Simulation summary

At the LDA level, A15 Mo3Sn [Pm-3n] shows a unit cell volume of 128.5 Å³ and a number of formula units Z of 2. At the PET-OMat-S (machine-learned potential) level, B2 CrFe shows a unit cell volume (2 atoms) of 22.56 Å³ and a volume per atom of 11.28 Å³. According to GFN1-xTB (tight binding), Rh₇Sn [Fm-3m, #225] has a cell volume V (32 atoms) of 446.5 Å³. At the r2SCAN+rVV10 level, CuHgZrI₆ [Cm, #8] shows a volume of the unit cell (18 atoms) of 670.9 Å³ and a volume per atom of 37.27 Å³. At the r2SCAN+rVV10 level, Tl2Hg3Te4 [P42/nnm] shows a volume of the unit cell (18 atoms) of 589.0 Å³ and a volume per atom of 32.72 Å³. According to PET-OMat-S (machine-learned potential), Rh4Ni [I4/m] has a unit cell volume of 134.6 Å³ and a number of formula units Z of 2. According to r2SCAN+rVV10, antifluorite Na₂Po has a cell volume V (12 atoms) of 407.9 Å³ and a volume per atom of 33.99 Å³. According to EAM (force field), Ni6Co5Pt [Pm] has a cell volume (Z = 1) of 134.5 Å³. At the r²SCAN level, La₇Au₃ [P6₃mc, #186] shows a conventional cell volume of 649.8 Å³ and a number of atoms in the cell of 20. At the r²SCAN level, Ru2Ir [Cmcm] shows a unit cell volume of 164.6 Å³, a number of atoms in the cell of 12 and a volume per atom of 13.72 Å³. At the r2SCAN+rVV10 level, CaMnSn [P4/nmm, #129] shows a cell volume V (Z = 2) of 148.7 Å³. At the r²SCAN level, Tc2BeSi2 [I4/mmm] shows a unit-cell volume (Z = 2) of 122.5 Å³ and a volume per atom of 12.25 Å³. According to r²SCAN, BeSnPAs [Cc, #9] has a conventional cell volume (16 atoms) of 336.2 Å³. At the PET-OMAD-S (machine-learned potential) level, Nb₂VS₃ [R32, #155] shows a cell volume V (hexagonal axes) of 260.1 Å³ and a number of formula units Z of 3. According to r²SCAN, KTlF4 [P4/mmm] has a conventional cell volume of 90.42 Å³ and a number of atoms in the cell of 6. At the PBEsol level, Ba₃PbHf₂O₉ [P4/mmm, #123] shows a unit cell volume (15 atoms) of 221.4 Å³.